{"compound": "PbRhThLi", "space_group": "F-43m, no. 216", "method": "DFT (r2SCAN)", "density [g/cm³]": 11.11, "energy above competing phases [meV/atom]": 90, "cohesive energy [eV/atom]": 4.55}
{"compound": "Be2LiCsAs2", "space_group": "P-3m1, no. 164", "method": "r2SCAN+rVV10", "volume [Å³/atom]": 20.3}
{"compound": "KCaO8", "space_group": "Iba2, no. 45", "method": "DFT (r2SCAN)", "density [g/cm³]": 2.05, "energy above competing phases [meV/atom]": 126, "cohesive energy [eV/atom]": 3.38}
{"compound": "MgHfF6", "space_group": "Fm-3m", "method": "the Bethe-Salpeter equation (on r2SCAN's bands)", "binding energy of the lowest singlet exciton by the Bethe-Salpeter equation [eV]": 3.579, "height of the first bright exciton above the lowest singlet [meV]": 733, "total oscillator strength of the first bright exciton [per nm³]": 0.54, "best-polarised oscillator strength of the first bright exciton [per nm³]": 0.5, "height of the lowest singlet exciton above the lowest triplet [meV]": 331.0}
{"compound": "Sn2NiAg", "space_group": "P-3m1, no. 164", "method": "PET-OMat-S (machine-learned potential)", "lowest optical phonon at the zone centre (negative if imaginary) [cm⁻¹]": 87.25}
{"compound": "HgZn2SSe2", "space_group": "I-4m2, no. 119", "method": "DFT-PBEsol", "volume [Å³/atom]": 23.3}
{"compound": "Bi2AuPr", "space_group": "P4/nmm, no. 129", "method": "r2SCAN+rVV10", "energy of formation [eV/atom]": -0.67}
{"compound": "lanthanum fluorosulfide (LaSF)", "space_group": "P4/nmm, no. 129", "method": "DD-r2SCANH with spin-orbit coupling", "excess of the least direct gap over the band gap by DD-r2SCANH [eV]": 0.00}
{"compound": "hexagonal mercuric oxide", "system": "-0.75% isotropic strain within the (0001) plane", "method": "GW (G0W0 from PBE)", "calculated smallest direct gap [eV]": 2.164}
{"compound": "AlInPAs", "space_group": "P3m1, no. 156", "system": "+1.5% isotropic strain within the (0001) plane", "method": "PBE+D3(BJ)", "calculated smallest direct gap [eV]": 1.095}
{"compound": "monocalcium aluminate (CaAl2O4)", "space_group": "P21/m, no. 11", "experiment": "CaAl2O4 (P21/c): density 2.98 g/cm³", "method": "DFT (r2SCAN)", "density [g/cm³]": 3.63, "energy above competing phases [meV/atom]": -12, "cohesive energy [eV/atom]": 6.27}
{"compound": "CuGa2", "space_group": "P-3m1, no. 164", "method": "DFT (LDA)", "density of states within about 0.2 eV of the Fermi level [states/eV per atom]": 0.266, "mean Fermi velocity [10⁵ m/s]": 10.93}